DFT results

At the PBEsol+DMFT at 600 K with a fixed double counting level, Ti₄CrGa₃ (I4/mcm, tetragonal) (double counting: fixed, bands: pbesol, kelvin: 600) shows a magnetic-ion share of the DMFT DOS at the gap edge where that share is smaller (0 if gapless or if a wide band sets the gap) of 0.00 %. According to PBEsol+DMFT at 600 K with a fixed double counting, Co₃Si (Fm3̄m, cubic) (double counting: fixed, bands: pbesol, kelvin: 600) has a magnetic-ion share of the DMFT DOS at the gap edge where that share is smaller (0 if gapless or if a wide band sets the gap) of 0.00 %. At the r2SCAN+DMFT at 600 K with a fixed double counting level, TaVFe4 (F-43m) (double counting: fixed, bands: r2scan, kelvin: 600) shows a magnetic-ion share of the DMFT DOS at the gap edge where that share is smaller (0 if gapless or if a wide band sets the gap) of 0.00 %. At the r2SCAN+DMFT at 600 K with a fixed double counting level, TiNiGe (Pnma) shows a magnetic-ion share of the DMFT DOS at the gap edge where that share is smaller (0 if gapless or if a wide band sets the gap) of 0.00 %.